Formula	Symmetry	Method	Curie point [K]	Magnetic ordering temperature in the mean-field approximation [K]	Curie-Weiss temperature θ_CW [K]	Width of the magnon spectrum [meV]
Mn2InCr3Se8	R-3m	r²SCAN	91	196	121	66